First-principles data

Calculations on Hf$_6$Co$_{16}$Ge$_7$ [Fm$\bar{3}$m] with DFT (r2SCAN) yield an energy above hull of 23 meV/atom, a cohesive energy of 5.25 eV/atom, a states at Fermi level of 0.38 per eV per atom, an unenhanced Sommerfeld coefficient of 25.8 mJ/(mol K²), a density of 11.02 g/cm³ and a formation energy with spin-orbit coupling of -0.387 eV/atom. With DFT (r2SCAN), we obtain for pyrochlore Y$_2$Ir$_2$O$_7$ a vibrational entropy (50 K) of 12 J/(mol K), a vibrational entropy (100 K) of 51 J/(mol K), a vibrational entropy (200 K) of 136 J/(mol K), a vibrational entropy (298 K) of 211 J/(mol K), a vibrational entropy (600 K) of 376 J/(mol K) and a vibrational entropy (1000 K) of 509 J/(mol K).